Computed values

At the a learned potential, harmonic, on a structure that the potential relaxed and DFT didn't level, H4O3Zn (space group P31c, No. 159) shows a ZPE (MLIP) of 193.4 meV atom⁻¹ and a vibrational entropy at 298 K by a learned potential of 117.6 J/(mol K).